Calculated properties

According to r²SCAN+rVV10, monoclinic Br5 Ca4 P1 (C2/m) has an energy separation between the two highest valence bands of 0.36 eV.

According to r2SCAN, monoclinic O9 P3 Rh1 (Cc) has an energy separation between the two highest valence bands of 0.07 eV.